{"formula": "amorphous Hf15.6Zr12.4Y7.4O59.4N5.2", "xc": "r²SCAN+rVV10", "remark": "a learned potential made the glass", "phonon contribution to the entropy at room temperature [k_B per atom]": 2.42, "zero-point energy [meV per atom]": 66.0}
{"formula": "orthorhombic CaCl2", "sg": "Pnnm", "xc": "GGA-PBEsol", "lowest q = 0 optical phonon frequency ν_opt (minus sign if imaginary) [cm-1]": 40.30, "orientation-averaged linear thermal expansion coefficient α_L(300 K) [10⁻⁶/K]": 24.38, "Grüneisen parameter at room temperature": 1.090, "heat capacity C_p at room temperature [J/(mol K)]": 72.57, "absolute entropy at 298.15 K [J/(mol K)]": 111.66, "experiment": "linear thermal expansion coefficient 22.3 10⁻⁶/K (300 to 463 K), heat capacity 72.59 J/(mol K), standard entropy 108.4 J/(mol K) (298 K)"}
{"formula": "AgBa2As3", "sg": "Fmmm", "xc": "r²SCAN+rVV10", "hull distance [meV per atom]": 96, "cohesion energy [eV per atom]": 3.68, "density of states at the Fermi level [per eV per atom]": 0.28, "unrenormalized Sommerfeld coefficient γ_0 [mJ/(mol K²)]": 4.02, "crystal density [g/cm3]": 5.97}
{"formula": "SnCsSe3", "sg": "P-1", "xc": "r²SCAN+rVV10", "Cv (T = 50 K) [J/(mol K)]": 64.0, "Cv (T = 100 K) [J/(mol K)]": 96.5, "Cv (T = 200 K) [J/(mol K)]": 115.5, "Cv (T = 298 K) [J/(mol K)]": 120.5, "Cv (T = 600 K) [J/(mol K)]": 123.5, "Cv (T = 1000 K) [J/(mol K)]": 124.5}
{"formula": "AgAu2Bi2", "sg": "P4/mbm", "xc": "r²SCAN", "hull distance [meV per atom]": 119, "cohesion energy [eV per atom]": 2.78, "density of states at the Fermi level [per eV per atom]": 0.36, "unrenormalized Sommerfeld coefficient γ_0 [mJ/(mol K²)]": 4.25, "crystal density [g/cm3]": 13.11, "spin-orbit-corrected formation energy per atom [eV per atom]": 0.108}
{"formula": "K4SeSCO3", "sg": "P3m1", "xc": "a learned potential, harmonic, at constant volume, on a structure that the potential relaxed and DFT didn't", "MLIP harmonic C_V(298 K) [J/(mol K)]": 202}
{"formula": "AlFeMnW", "sg": "F-43m", "case": "(110) face, t_film = 4.1 Å", "xc": "PBEsol+DMFT", "γ [mJ/(mol K²)]": 42.00}
{"formula": "InSiP", "sg": "R3m", "xc": "GGA-PBEsol", "lowest q = 0 optical phonon frequency ν_opt (minus sign if imaginary) [cm-1]": 45.81, "orientation-averaged linear thermal expansion coefficient α_L(300 K) [10⁻⁶/K]": 4.236, "Grüneisen parameter at room temperature": 0.592, "heat capacity C_p at room temperature [J/(mol K)]": 65.64, "absolute entropy at 298.15 K [J/(mol K)]": 83.43}
{"formula": "NiCaSi2", "sg": "P6_3/mmc", "case": "uniaxially strained by -1% along [0001]", "xc": "PBEsol+DMFT", "γ [mJ/(mol K²)]": 2.812}
{"formula": "Sc4C2SbS", "sg": "P-6m2", "xc": "r²SCAN", "hull distance [meV per atom]": 1, "cohesion energy [eV per atom]": 5.82, "density of states at the Fermi level [per eV per atom]": 0.16, "unrenormalized Sommerfeld coefficient γ_0 [mJ/(mol K²)]": 2.96, "crystal density [g/cm3]": 4.45, "spin-orbit-corrected formation energy per atom [eV per atom]": -1.214}
{"formula": "Cu3Ti3Sb4", "sg": "P-3m1", "xc": "PET-MAD, harmonic, on a structure that the potential relaxed and DFT didn't", "upper-to-lower edge frequency ratio of the lowest phonon band gap (machine-learning potential, 1 if no gap)": 1, "E_ZP (ML potential) [meV per atom]": 28.6, "vibrational contribution to the entropy at T = 298 K (ML potential) [J/(mol K)]": 353}
{"formula": "Na2Au3Si2", "sg": "C2/m", "xc": "r²SCAN", "hull distance [meV per atom]": 2, "cohesion energy [eV per atom]": 3.40, "density of states at the Fermi level [per eV per atom]": 0.19, "unrenormalized Sommerfeld coefficient γ_0 [mJ/(mol K²)]": 3.08, "crystal density [g/cm3]": 8.49, "spin-orbit-corrected formation energy per atom [eV per atom]": -0.302}
{"formula": "ordered MgSe0.5Te0.5", "sg": "P3m1", "xc": "GGA-PBEsol", "lowest q = 0 optical phonon frequency ν_opt (minus sign if imaginary) [cm-1]": 45.36, "orientation-averaged linear thermal expansion coefficient α_L(300 K) [10⁻⁶/K]": 4.212, "in-plane (⊥ c) coefficient of linear thermal expansion at room temperature [10⁻⁶/K]": 6.403, "c-axis coefficient of thermal expansion (CTE) at room temperature [10⁻⁶/K]": -0.170, "Grüneisen parameter at room temperature": 0.395, "heat capacity C_p at room temperature [J/(mol K)]": 46.64}
{"formula": "ZnPdTi", "sg": "P-3m1", "xc": "r²SCAN", "hull distance [meV per atom]": 30, "cohesion energy [eV per atom]": 3.91, "density of states at the Fermi level [per eV per atom]": 0.35, "unrenormalized Sommerfeld coefficient γ_0 [mJ/(mol K²)]": 2.49, "crystal density [g/cm3]": 8.07}
{"formula": "Zr3S4", "sg": "P-1", "xc": "r²SCAN", "hull distance [meV per atom]": 35, "cohesion energy [eV per atom]": 5.96, "density of states at the Fermi level [per eV per atom]": 0.34, "unrenormalized Sommerfeld coefficient γ_0 [mJ/(mol K²)]": 5.53, "crystal density [g/cm3]": 4.79}
{"formula": "Sr2Au2Ge", "sg": "C2/m", "xc": "r²SCAN", "hull distance [meV per atom]": 41, "cohesion energy [eV per atom]": 3.60, "density of states at the Fermi level [per eV per atom]": 0.43, "unrenormalized Sommerfeld coefficient γ_0 [mJ/(mol K²)]": 5.05, "crystal density [g/cm3]": 7.78, "spin-orbit-corrected formation energy per atom [eV per atom]": -0.745}